Computed values

Sc5SbTe5 in C2/m / r2SCAN / volume of the unit cell: 603.9 Å³ / number of atoms in the cell: 22 / volume per atom: 27.45 Å³
La4TiZrO10 in Amm2 / PBEsol / volume of the unit cell: 537.0 Å³ / number of atoms in the cell: 32 / volume per atom: 16.78 Å³
RbNa3Zn2Sn2 in Pm / r2SCAN / volume of the unit cell: 239.6 Å³ / number of formula units Z: 1
IrPd2NiGe2 in P-4m2 / PBE / volume of the unit cell (Z = 1): 89.49 Å³
In2GaAlSe6 in Cm / PBEsol / volume of the unit cell: 480.7 Å³ / number of formula units Z: 2
Cs2PtCl5F in I4mm / r²SCAN+SOC / volume of the unit cell (18 atoms): 533.4 Å³ / volume per atom: 29.63 Å³
CsIr4Ga2Sn2 in I4/mmm / r2SCAN / volume of the unit cell (Z = 2): 392.6 Å³
Sc2SiSe in Cmcm / PBEsol / volume of the unit cell (Z = 4): 297.0 Å³ / volume per atom: 18.56 Å³